At the DFT-r2SCAN level, YFe4B2 [Cmmm, no. 65] shows a hull distance of 111 meV atom⁻¹, an E_coh per atom of 5.19 eV per atom, a D(EF) of 0.34 per eV per atom, a band-structure Sommerfeld coefficient γ_band of 5.60 mJ/(mol K²) and a ρ of 6.73 g/cm3.
According to DFT-r2SCAN, CaRu2O6 [P-31m] has a 50 K vibrational entropy of 9.9 J/(mol K), a 100 K vibrational entropy of 37.8 J/(mol K), a 200 K vibrational entropy of 104.4 J/(mol K), a 298 K vibrational entropy of 164.7 J/(mol K), a 600 K vibrational entropy of 297.9 J/(mol K) and a 1000 K vibrational entropy of 407.7 J/(mol K).
According to r²SCAN+rVV10, rock-salt LaAs has a 50 K vibrational entropy of 9.0 J/(mol K), a 100 K vibrational entropy of 29.6 J/(mol K), a 200 K vibrational entropy of 59.6 J/(mol K), a 298 K vibrational entropy of 78.4 J/(mol K), a 600 K vibrational entropy of 112.8 J/(mol K) and a 1000 K vibrational entropy of 138.2 J/(mol K).
According to PBEsol+DMFT, CsCl-type VRu (at 12 GPa) has a Sommerfeld constant of 9.100 mJ/(mol K²).
At the DFT-r2SCAN level, YScNi2 [Fm-3m, no. 225] shows a hull distance of 65 meV atom⁻¹, an E_coh per atom of 4.72 eV per atom, a D(EF) of 0.66 per eV per atom, a band-structure Sommerfeld coefficient γ_band of 6.24 mJ/(mol K²) and a ρ of 6.01 g/cm3.
At the DFT-r2SCAN level, AgS2 [P2/c, no. 13] shows a hull distance of 72 meV atom⁻¹, an E_coh per atom of 2.93 eV per atom, a D(EF) of 0.15 per eV per atom, a band-structure Sommerfeld coefficient γ_band of 1.05 mJ/(mol K²) and a ρ of 4.55 g/cm3.
According to DFT-r2SCAN, InGaSn6 [P4/mmm] has a hull distance of 211 meV atom⁻¹, an E_coh per atom of 2.89 eV per atom, a D(EF) of 0.49 per eV per atom, a band-structure Sommerfeld coefficient γ_band of 9.36 mJ/(mol K²), a ρ of 7.13 g/cm3 and a ΔHf (incl. SOC) of 0.215 eV per atom.
According to DFT-r2SCAN, Ti5V7 [P-3m1, no. 164] has a hull distance of 129 meV atom⁻¹, an E_coh per atom of 4.56 eV per atom, a D(EF) of 1.34 per eV per atom, a band-structure Sommerfeld coefficient γ_band of 37.8 mJ/(mol K²) and a ρ of 5.36 g/cm3.
At the DFT-r2SCAN level, Ba2GaSbO6 [Fm-3m, no. 225] shows a minimum optical phonon frequency ω_min at the Γ point (imaginary modes negative) of 134.5 cm-1, a mean coefficient of linear thermal expansion at room temperature of 10.00 ppm/K, a Grüneisen parameter at room temperature of 1.860, a Cp(300 K) of 207.5 J/(mol K) and an entropy at 298.15 K of 220.0 J/(mol K).
According to DFT-r2SCAN, YBO3 [R-3c, no. 167] has a heat capacity Cv at 50 K of 13.0 J/(mol K), a heat capacity Cv at 100 K of 35.0 J/(mol K), a heat capacity Cv at 200 K of 64.0 J/(mol K), a heat capacity Cv at 298 K of 81.0 J/(mol K), a heat capacity Cv at 600 K of 106.5 J/(mol K) and a heat capacity Cv at 1000 K of 117.0 J/(mol K).
According to DFT-r2SCAN, Rh2In9 [P2_1/c, no. 14] has an E_coh per atom of 3.24 eV per atom, a D(EF) of 0.30 per eV per atom, a band-structure Sommerfeld coefficient γ_band of 7.8 mJ/(mol K²) and a ρ of 8.53 g/cm3.
According to r²SCAN, harmonic, at constant volume, K3BaNb4O12 [Im-3m, no. 229] has a molar heat capacity at constant volume at 298 K (harmonic, r²SCAN) of 406 J/(mol K).
At the PBEsol+DMFT at 600 K with a fixed double counting level, Y12Ni6Pb [Im-3, no. 204] shows a proportion of states on the magnetic ions at the poorer edge of the DMFT band gap, defined as 0 if the gap is absent or set by a broad band of 0.00 % and an electronic heat capacity coefficient by DMFT of 65.2 mJ/(mol K²).
According to PBEsol+DMFT, CoNiHg2 [P4/mmm, no. 123] has a Sommerfeld constant of 12.124 mJ/(mol K²).
According to DFT-r2SCAN, CoPd3 [Imm2, no. 44] has a hull distance of 55 meV atom⁻¹, an E_coh per atom of 4.23 eV per atom, a D(EF) of 0.75 per eV per atom, a band-structure Sommerfeld coefficient γ_band of 7.08 mJ/(mol K²) and a ρ of 10.98 g/cm3.
According to DFT-r2SCAN, Cu5As [Cmme, no. 67] has a hull distance of 51 meV atom⁻¹, an E_coh per atom of 3.67 eV per atom, a D(EF) of 0.28 per eV per atom, a band-structure Sommerfeld coefficient γ_band of 4.02 mJ/(mol K²) and a ρ of 8.81 g/cm3.